DFT results

| Compound | Symmetry | Theory | States at the Fermi level [per eV per atom] |
|---|---|---|---|
| LaPd4Au2 | I4/mmm, no. 139 | r2SCAN | 0.37 |
| Sr2MgGeN | P4/mmm | r2SCAN | 0.31 |
| La2YZnS5 | Cmc21 | r2SCAN | 0.17 |
| PrIrP | I41md | r2SCAN | 0.56 |
| Hf6Ru5Ir | Immm, no. 71 | r2SCAN | 0.36 |
| Ba2Au4SnBi3 | P-4m2, no. 115 | r²SCAN+rVV10 | 0.31 |
| Zr3IrAl3Si2 | P-62m | r2SCAN | 0.55 |
| TaRhPt2 | Amm2, no. 38 | r2SCAN | 0.31 |
| Hf4Co | I4/m, no. 87 | r2SCAN | 0.98 |
| Sc2NiAg | Fm-3m, no. 225 | r2SCAN | 0.74 |
| Ba2RhZn3Ge4 | P-4m2, no. 115 | r2SCAN | 0.59 |
| MnSbSe4 | P2/m, no. 10 | r²SCAN+rVV10 | 0.36 |
| Y6As2PSe3 | C2/m, no. 12 | r2SCAN | 0.33 |
| La2Ta3Si4 | P2_1/c, no. 14 | r2SCAN | 0.50 |
| SrAu3Si | P4/nmm, no. 129 | r2SCAN | 0.42 |
| YRhSn | Pnma, no. 62 | r2SCAN | 0.52 |
| MgZr3Ni8 | R3m | r2SCAN | 0.67 |
| LaNi2Pt | R-3m, no. 166 | r2SCAN | 0.73 |
| CaSc5S6 | C2/m, no. 12 | r2SCAN | 0.45 |
| ScCo2In | Pmma, no. 51 | r2SCAN | 0.54 |
| Mg3Rh4Ge | I4/mmm | r2SCAN | 0.31 |
| Ba2Zn3 | R-3m, no. 166 | r2SCAN | 0.85 |
| Ni3Zn | Pm-3m | r2SCAN | 0.62 |
| Ba2BiSe4 | Pbam, no. 55 | r²SCAN+rVV10 | 0.66 |